{"compound": "Ge4Ir6La", "space_group": "P-6m2", "method": "r2SCAN", "color coordinate L*": 76, "CIELAB a* (+ red, − green)": 0.00, "CIELAB b*": 1, "chroma in the CIE L*a*b* colour space": 1}
{"compound": "STe3Y4", "space_group": "Cmmm", "method": "r²SCAN+rVV10", "color coordinate L*": 65, "CIELAB a* (+ red, − green)": 5, "CIELAB b*": 16, "chroma in the CIE L*a*b* colour space": 17}
{"compound": "K2Tl2Te2Se", "space_group": "C2/m", "method": "r²SCAN+rVV10", "color coordinate L*": 67, "CIELAB a* (+ red, − green)": 12, "CIELAB b*": 17, "chroma in the CIE L*a*b* colour space": 21}
{"compound": "ScZr3", "space_group": "Pmm2", "method": "r2SCAN", "color coordinate L*": 82, "CIELAB a* (+ red, − green)": -1, "CIELAB b*": 2, "chroma in the CIE L*a*b* colour space": 2}